First-principles data

Within r2SCAN, hexagonal MnCuSn intermetallic [P6_3mc] is found to have a total magnetic moment of 4.04 μB per formula unit.
Within PBEsol, trigonal zirconium aluminum carbide ZrAl4C4 [P-3m1] is found to have a total spin moment of 0.00 μB/formula unit.
Within PBEsol+SOC, GdNbO4 [P2/c] (remark: other calculations of this phase find no net moment) is found to have a magnetic moment of 6.95 μB per formula unit.
Within PBE, CsHg2AlTe4 [I-42d] is found to have a total magnetic moment of 0.00 μB per formula unit.
monoclinic strontium magnesium cadmium phosphide SrMgCdP2 [P2_1/m] was studied in PBEsol, where its total spin moment equals 0.00 μB per formula unit.
Within HSEsol, hexagonal Be7Se4S3 [P6_3] is found to have a magnetic moment of 0.00 μB/formula unit.
rhombohedral Sr2N (distrontium nitride) [R-3m] was studied in r²SCAN+rVV10, where its total spin moment equals 0.00 μB per formula unit.
Within PBE, GdPtSb [P-62m] is found to have a total magnetic moment of 7.06 μB/formula unit.